DFT results

* InGaS<sub>2</sub>Se in Cm, #8: DFT-HSE06 lowest zone-center optical phonon frequency (negative if imaginary) 38.34 cm^-1
* Cs<sub>2</sub>TlTaO<sub>4</sub> in Imm2, #44: DFT-r2SCAN mean Bader atomic volume of cesium 36.7 Å3, mean Bader atomic volume of thallium 34.9 Å3, mean Bader atomic volume of tantalum 12.3 Å3, mean Bader atomic volume of oxygen 18.9 Å3
* Sr<sub>2</sub>IrSbN in P4/mmm, #123: r2SCAN+rVV10 per-atom electron population of the occupied Ir(5d) states 7.7, occupied Ir 5d band centre relative to E<sub>F</sub> -2.48 eV, per-atom electron population of the occupied Sb(5s) states 1.8, occupied Sb 5s band centre relative to E<sub>F</sub> -8.77 eV, per-atom electron population of the occupied Sb(5p) states 4.5, occupied Sb 5p band centre relative to E<sub>F</sub> -1.83 eV
* BiMgTaO<sub>5</sub> in Pbca, #61: DFT-HSE06 calculated direct band gap 4.45 eV, calculated SOC-corrected band gap 3.98 eV, calculated E<sub>g</sub>^dir (with SOC) 4.09 eV
* AlB<sub>3</sub>P<sub>2</sub>As<sub>2</sub> in P3m1, #156, -1% equibiaxial strain in (0001): DFT-r2SCAN lowest zone-center optical phonon frequency (negative if imaginary) 73.89 cm^-1
* C<sub>13</sub>H<sub>13</sub>ClN<sub>2</sub>OS in P-1, #2: r2SCAN+rVV10 m<sub>h</sub>* (3° from b) 2.9 m_0, m<sub>h</sub>* at 26° from [1−11] 5.2 m_0, m<sub>h</sub>* at 6° from [10−1] 27 m_0
* EuMg<sub>2</sub>Al<sub>2</sub>N<sub>4</sub> in Cm, #8: DFT-HSE06 calculated direct band gap 1.95 eV
* MgGeN<sub>2</sub> in R-3m, #166, +1.5% equibiaxial strain in (10-10): PET-OMAD-S (machine-learned potential) lattice thermal conductivity (κ<sub>xx</sub> + κ<sub>yy</sub> + κ<sub>zz</sub>)/3 at 300 K 16.64 W/m·K, lattice thermal conductivity κ<sub>⊥</sub> (normal to c) at 300 K 18.67 W/m·K, c-axis phonon thermal conductivity κ<sub>ph</sub> at T = 300 K 12.59 W/m·K, directionally averaged lattice thermal conductivity at 300 K without isotope scattering 17.44 W/m·K